First-principles data

Task: estimate the r²SCAN result for B7 P1 Ru9 in Pm.
Answer: total magnetic moment per atom 0.00 μB per atom

Task: estimate the r2SCAN+rVV10 result for Cs1 O4 Rh1 Sn1 in Pmmn.
Answer: total magnetic moment per atom 0.00 μB per atom

Q: What does r²SCAN give for Mg6Ga2Ge in P-62m?
A: The total magnetic moment per atom is 0.00 μB per atom.

Task: estimate the r2SCAN+rVV10 result for Hg2 P2 Sr1 in P-3m1.
Answer: total magnetic moment per atom 0.00 μB per atom

Q: What does r²SCAN give for RbAgH2 in Immm?
A: The total magnetic moment per atom is 0.00 μB per atom.

Q: What does HSEsol give for RbAgHgTe2 in P2/m?
A: The total magnetic moment per atom is 0.00 μB per atom.

Task: estimate the HSE06+D3 result for As1 Br2 Sc3 Se2 in Immm.
Answer: total magnetic moment per atom 0.00 μB per atom

Q: What does GGA-PBEsol give for Ag1 Al7 Cd1 in P-3m1?
A: The total magnetic moment per atom is 0.00 μB per atom.

Q: What does r2SCAN+rVV10 give for Al2 As2 Ca1 in R-3m?
A: The total magnetic moment per atom is 0.00 μB per atom.

Task: estimate the GGA-PBEsol result for Ge1 Pt1 Th1 in P63mc.
Answer: total magnetic moment per atom 0.00 μB per atom

Q: What does r²SCAN give for Ag1 As2 Cs1 Si1 in Cccm?
A: The total magnetic moment per atom is 0.00 μB per atom.

Q: What does r²SCAN give for Fe3V3AsTe3 in R3m?
A: The total magnetic moment per atom is 0.00 μB per atom.

Task: estimate the r²SCAN result for Ra3W2O9 in P63/mmc.
Answer: total magnetic moment per atom 0.00 μB per atom

Q: What does r2SCAN+rVV10 give for Ba2 Hf1 Se2 Te2 in Pbam?
A: The total magnetic moment per atom is 0.00 μB per atom.

Task: estimate the r²SCAN result for Na1 O3 Re1 in Pm-3m (remark: the magnetic order is undecided).
Answer: total magnetic moment per atom 0.00 μB per atom

Task: estimate the r²SCAN result for Ti2BS in R-3m.
Answer: total magnetic moment per atom 0.00 μB per atom

Q: What does GGA-PBE give for La1 Zn2 in Fd-3m?
A: The total magnetic moment per atom is 0.00 μB per atom.

Task: estimate the GGA-PBEsol result for RhSi in Pnma.
Answer: total magnetic moment per atom 0.00 μB per atom

Q: What does r²SCAN give for CoPdO2 in P63/mmc (remark: the magnetic order is undecided)?
A: The total magnetic moment per atom is 0.02 μB per atom.

Q: What does r²SCAN give for Na1 Pd2 in P63/mmc?
A: The total magnetic moment per atom is 0.00 μB per atom.

Q: What does GGA-PBE give for Be1 Ru1 in Pm-3m?
A: The total magnetic moment per atom is 0.00 μB per atom.

Q: What does r2SCAN+rVV10 give for Bi2 La1 Li3 in P-3m1?
A: The total magnetic moment per atom is 0.00 μB per atom.

Q: What does r²SCAN give for GdCrRu4Si3 in P4/nmm?
A: The total magnetic moment per atom is 0.00 μB per atom.

Task: estimate the r2SCAN+U result for Ba6Mn2PdTe3O18 in P-3m1.
Answer: total magnetic moment per atom 0.00 μB per atom